First-principles data

Bi2PdAuO6 in P2_1/c, monoclinic / DFT (r2SCAN) / stiffness coefficient c44 37.3 GPa / stiffness coefficient c55 39.5 GPa / stiffness coefficient c66 2.5 GPa / stiffness coefficient c15 -7.4 GPa / stiffness coefficient c25 -8.6 GPa / stiffness coefficient c35 -6.6 GPa
TiPt4Zn2Ga in P4/mmm / DFT (r2SCAN) / imaginary part of the interband dielectric function at 3 eV 18 / imaginary part of the interband dielectric function at 5 eV 8.9
titanium monoselenide in Pnma, orthorhombic, -3.6% biaxial (001) strain at constant perpendicular cell length / DFT (r2SCAN) / theoretical VBM–CBM gap 0.0 eV
HfSi(110)/FeSi(110) junction / r2SCAN+rVV10 (remark: this method failed a lab check: work of separation) / interface separation energy 3.49 J m-2
CsPbNpO6 in Imma, orthorhombic / DFT (r2SCAN) / neptunium electric field gradient (Vzz) -38.7 ×10²¹ V/m² / η of the EFG at Np 0.22
Sr2Ir2Sn in Immm, orthorhombic, spin-orbit: if heavy / the bands' velocities (r2SCAN, with PBEsol's spin-orbit correction) / intraband plasma energy at the r2SCAN level 3.23 eV
lanthanum oxyselenide in P-3m1, trigonal, mobile electrons / r2SCAN + spin-orbit coupling / peak thermoelectric power factor per relaxation time at 300 K 11 ×10¹⁰ W/(m K² s) / peak thermoelectric power factor per relaxation time at 600 K 32 ×10¹⁰ W/(m K² s) / peak thermoelectric power factor per relaxation time at 900 K 48 ×10¹⁰ W/(m K² s)
La2Si2O7 glass, substitutional rhenium impurity at the silicon site / hybrid DFT (HSE06) (remark: this method missed its lab check; a learned potential made the glass) / 1σ site-to-site variation in the vertical trap level above EV, charge state change +3 to +2 0.37 eV / 1σ site-to-site variation in the vertical trap level above EV, charge state change +2 to +3 0.43 eV / 1σ site-to-site variation in the vertical trap level above EV, charge state change +2 to +1 0.40 eV / 1σ site-to-site variation in the vertical trap level above EV, charge state change +1 to +2 0.64 eV / 1σ site-to-site variation in the vertical trap level above EV, charge state change +1 to 0 0.65 eV / 1σ site-to-site variation in the vertical trap level above EV, charge state change 0 to +1 0.42 eV
Mg2HgZnSe4 in I-42m, tetragonal, substitutional lithium impurity at the mercury site, under the most favorable growth conditions for the defect / r2SCAN+rVV10 with HSE06 band edges (remark: further charges may be stable) / defect formation energy ΔHD,q (q = +1, EF = EV) 1.42 eV / defect formation energy ΔHD,q (q = 0, EF = EV) 1.00 eV / defect formation energy ΔHD,q (q = -1, EF = EV) 1.41 eV
SrSc2O4 in Fd-3m / hybrid DFT (HSE06) / high-frequency relative permittivity 3.56 / refractive index n 1.89 / Δn 0.000 / sub-bandgap reflectance 0.094 / electronic contribution to the polarizability 10.9 Å³ per formula unit
Rb2ZnMnCl6 in Fm-3m / r2SCAN+U+rVV10 / heat of formation -1.8 eV per atom
BaFeNiAs2 in I-4m2, tetragonal, (101) face, terminated by As over Ni / DFT (r2SCAN) / work function 4.2 eV
SrPt3Ga2 in P6/mmm, hexagonal / DFT (r2SCAN) / stiffness coefficient c11 225 GPa / stiffness coefficient c12 79.2 GPa / stiffness coefficient c13 99.0 GPa / stiffness coefficient c33 282 GPa / stiffness coefficient c44 62.8 GPa
CaMo2O2(PO4)2 in C2/c / r2SCAN+U / heat of formation -2.5 eV per atom
monoclinic Cu2SiS3 in Cc, monoclinic, T = 300 K / DFT (r2SCAN) / phonon thermal conductivity (κph) 4.1 W/mK / lattice thermal conductivity without isotope scattering 4.1 W/mK / κph with boundary scattering for 100 nm grains 1.9 W/mK / lattice component of thermal diffusivity 2.0 mm²/s / volumetric heat capacity at constant volume 2.07 MJ/(m³ K) / heat-capacity-weighted anharmonic phonon linewidth as a percentage of frequency 3.5; vs experimental value: thermal conductivity = 1.2 W/(m K) (low-temperature allotrope, polycrystal, 298 K)
C8H4ClNO2Te in P2_1/c, monoclinic / r2SCAN+rVV10 / N 2p PDOS per atom integrated over occupied states 3.0 / occupied N 2p band center relative to the valence band maximum -4.82 eV / Te 5s PDOS per atom integrated over occupied states 1.8 / occupied Te 5s band center relative to the valence band maximum -10.38 eV / Te 5p PDOS per atom integrated over occupied states 3.1 / occupied Te 5p band center relative to the valence band maximum -2.78 eV